hybrid DFT (HSE06) run on lithium barium magnesium silicide (Li2BaMg2Si2) (space group R-3m, No. 166), Si 2p3/2 XPS peak (remark: The crystal has few states at the Fermi level, so the lifted electron may raise that level in the supercell, and the energy with it. In r2SCAN such crystals' lines lay up to 0.8 eV above those with the electron taken out) finished: XPS binding energy referenced to E_F = 98.25 eV